Calculated properties

PBE gives cubic RhCe in Pm-3m, No. 221 a shear elastic modulus of 9.3 GPa and a Young's modulus of 27 GPa.

r2SCAN gives RbCaH3 in Pm-3m a shear elastic modulus of 20.7 GPa and a Young's modulus of 49 GPa.

r2SCAN+rVV10 predicts that trigonal HgPtCs2 in P-3m1, No. 164 has a shear elastic modulus of 7.7 GPa and a Young's modulus of 20.7 GPa.

r2SCAN predicts that tetragonal TcTi2 in I4/mmm, No. 139 has a shear elastic modulus of 67.6 GPa and a Young's modulus of 177 GPa.

r2SCAN gives cubic AlMn3C in Pm-3m, No. 221 a shear elastic modulus of 78 GPa and a Young's modulus of 192 GPa.

r2SCAN predicts that trigonal AlBeScC2 in P3m1, No. 156 has a shear elastic modulus of 158 GPa and a Young's modulus of 369 GPa.

r2SCAN predicts that tetragonal NiRb2O2 in I4/mmm, No. 139 has a shear elastic modulus of 13 GPa and a Young's modulus of 34 GPa.

r2SCAN gives hexagonal ZnBe3Sc2 in P63/mmc, No. 194 a shear elastic modulus of 73.1 GPa and a Young's modulus of 174 GPa.